When the (110) facet of tetragonal Hf2Sc3Si4 in P41212 (terminated by Sc5Si4 over 2 Si) is calculated with r2SCAN meta-GGA, the outer atoms move out from slab middle (Si) is 0.04 Å.